{"compound": "ordered ZnS0.8Te0.2", "space_group": "R3m", "method": "HISS+SOC", "volume of the unit cell (hexagonal axes) [Å³]": 636.9, "number of atoms in the cell": 30}